{"formula": "Fr2MoOI5", "sg": "I4mm", "xc": "PBEsol+U+SOC", "remark": "not the ground state", "total spin moment [μB/formula unit]": 1.00}